Compound & Space group & Method & Remark & Result \\
\hline
Ir3Co & Pm-3m & HSE12s & doubtful: a missing or small moment may come from starting with too little spin, or none & lowest optical phonon at the zone centre (negative if imaginary) 83.59 cm⁻¹ \\
rhombohedral InGeTe & R-3m, rhombohedral & r2SCAN+rVV10 & - & states at the Fermi level 0.013 per eV per atom \\
dicobalt silicide/O-terminated diamond(001) stack & - & r2SCAN meta-GGA & - & interface energy -1.70 J/m² \\
orthorhombic MgVSiO$_4$ & Cmcm, orthorhombic & r2SCAN meta-GGA & - & shear modulus 63 GPa; Young's modulus 166 GPa \\